* Li2ZnPdF8 [Cmmm]: r2SCAN meta-GGA a-axis hole effective mass 1.2 m_0, mh* along c 3.3 m_0, hole eff. mass (b direction) 26 m_0